DFT results

[optB86b-vdW] cubic BAs [F-43m]: conventional cell volume (Z = 4) = 110.2 Å³, volume per atom = 13.77 Å³